Computed values

C6H10O5 (P21) by r2SCAN+rVV10 -> average Bader volume per C atom 6.6 Å3, average Bader volume per H atom 4.7 Å3, average Bader volume per O atom 15.9 Å3
Ca3In2As4 (Pnnm), at 300 K by r2SCAN+rVV10 -> median speed of the phonons responsible for heat conduction along the easiest heat-flow direction 1.9 km/s, median lifetime of heat-carrying phonons along the direction of highest thermal conductivity 7.9 ps